With r²SCAN, we obtain for intermetallic WRhIr [P2_1/m] (remark: metallic, and in good metals electrons carry most of the heat) a bulk over shear modulus of 1.93, a longitudinal sound speed of 5.60 km/s, a transverse sound speed of 3.10 km/s, a mean sound speed of 3.46 km/s, a Debye temperature of 423 K and a minimum lattice thermal conductivity of 1.1 W/(m K). Calculations on silver palladium telluride (AgPd2Te4) [P2/m] with r2SCAN+rVV10 (remark: metallic, and in good metals electrons carry most of the heat) yield a bulk over shear modulus of 3.22, a longitudinal sound speed of 3.38 km/s, a transverse sound speed of 1.59 km/s, a mean sound speed of 1.78 km/s, a Debye temperature of 183 K and a minimum lattice thermal conductivity of 0.43 W/(m K). With r2SCAN+rVV10, we obtain for Sr2Ca2Sb2S [I4/mmm] a bulk over shear modulus of 1.48, a longitudinal sound speed of 4.54 km/s, a transverse sound speed of 2.70 km/s, a mean sound speed of 2.99 km/s, a Debye temperature of 279 K and a minimum lattice thermal conductivity of 0.54 W/(m K). With r2SCAN+U, we obtain for ZnFeSiO4 [Cmcm] a bulk over shear modulus of 2.68, a longitudinal sound speed of 7.08 km/s, a transverse sound speed of 3.53 km/s, a mean sound speed of 3.96 km/s, a Debye temperature of 535 K and a minimum lattice thermal conductivity of 1.6 W/(m K). Calculations on intermetallic LaCuAg [C2/m] with r²SCAN (remark: metallic, and in good metals electrons carry most of the heat) yield a bulk over shear modulus of 3.92, a longitudinal sound speed of 3.41 km/s, a transverse sound speed of 1.49 km/s, a mean sound speed of 1.68 km/s, a Debye temperature of 178 K and a minimum lattice thermal conductivity of 0.45 W/(m K). Calculations on intermetallic SrPd2In [Pmmn] with r²SCAN (remark: metallic, and in good metals electrons carry most of the heat) yield a bulk over shear modulus of 2.39, a longitudinal sound speed of 3.33 km/s, a transverse sound speed of 1.72 km/s, a mean sound speed of 1.93 km/s, a Debye temperature of 200 K and a minimum lattice thermal conductivity of 0.46 W/(m K). With r²SCAN, we obtain for intermetallic ScHfPt6 [P4/mmm] (remark: metallic, and in good metals electrons carry most of the heat) a bulk over shear modulus of 2.21, a longitudinal sound speed of 4.54 km/s, a transverse sound speed of 2.41 km/s, a mean sound speed of 2.70 km/s, a Debye temperature of 319 K and a minimum lattice thermal conductivity of 0.82 W/(m K). With r2SCAN+rVV10, we obtain for magnesium indium sulfide (Mg3In2S6) [R3] a bulk over shear modulus of 2.31, a longitudinal sound speed of 4.49 km/s, a transverse sound speed of 2.35 km/s, a mean sound speed of 2.63 km/s, a Debye temperature of 270 K and a minimum lattice thermal conductivity of 0.61 W/(m K). Calculations on CdSnAsP [R3m] with r2SCAN+rVV10 (remark: metallic, and in good metals electrons carry most of the heat) yield a bulk over shear modulus of 2.48, a longitudinal sound speed of 4.12 km/s, a transverse sound speed of 2.11 km/s, a mean sound speed of 2.36 km/s, a Debye temperature of 235 K and a minimum lattice thermal conductivity of 0.52 W/(m K). Calculations on LaAu2GaAl [P4/nmm] with r²SCAN (remark: metallic, and in good metals electrons carry most of the heat) yield a bulk over shear modulus of 2.69, a longitudinal sound speed of 3.91 km/s, a transverse sound speed of 1.95 km/s, a mean sound speed of 2.19 km/s, a Debye temperature of 237 K and a minimum lattice thermal conductivity of 0.57 W/(m K). With r²SCAN, we obtain for silver zinc fluoride (Ag2Zn2F7) [P-1] a bulk over shear modulus of 1.44, a longitudinal sound speed of 3.01 km/s, a transverse sound speed of 1.81 km/s, a mean sound speed of 2.00 km/s, a Debye temperature of 246 K and a minimum lattice thermal conductivity of 0.63 W/(m K). Calculations on Nb3Zn [Pm-3n] with r²SCAN (remark: metallic, and in good metals electrons carry most of the heat) yield a bulk over shear modulus of 3.04, a longitudinal sound speed of 5.37 km/s, a transverse sound speed of 2.57 km/s, a mean sound speed of 2.89 km/s, a Debye temperature of 334 K and a minimum lattice thermal conductivity of 0.88 W/(m K). Calculations on Y4As2PSe [P2/m] with r²SCAN (remark: metallic, and in good metals electrons carry most of the heat) yield a bulk over shear modulus of 1.44, a longitudinal sound speed of 5.55 km/s, a transverse sound speed of 3.33 km/s, a mean sound speed of 3.68 km/s, a Debye temperature of 380 K and a minimum lattice thermal conductivity of 0.82 W/(m K). Calculations on La3AlC [Pm-3m] with r²SCAN (remark: metallic, and in good metals electrons carry most of the heat) yield a bulk over shear modulus of 1.56, a longitudinal sound speed of 4.49 km/s, a transverse sound speed of 2.64 km/s, a mean sound speed of 2.93 km/s, a Debye temperature of 285 K and a minimum lattice thermal conductivity of 0.58 W/(m K). Calculations on AgMnAs2O7 [C2] with r2SCAN+U yield a bulk over shear modulus of 4.80, a longitudinal sound speed of 5.01 km/s, a transverse sound speed of 2.02 km/s, a mean sound speed of 2.29 km/s, a Debye temperature of 293 K and a minimum lattice thermal conductivity of 0.93 W/(m K). With r²SCAN, we obtain for Cu3PS4 [Pmn2_1] a bulk over shear modulus of 2.24, a longitudinal sound speed of 5.75 km/s, a transverse sound speed of 3.04 km/s, a mean sound speed of 3.40 km/s, a Debye temperature of 392 K and a minimum lattice thermal conductivity of 0.99 W/(m K).